Simulation summary

r2SCAN+rVV10 predicts that Ba3Sn2Sb4 (barium tin antimonide) (No. 15) has an energy above the convex hull of 5 meV atom⁻¹, a cohesive energy of 3.62 eV per atom, a crystallographic density Dx of 5.34 g/cm^3 and a formation energy with SOC of -0.865 eV per atom.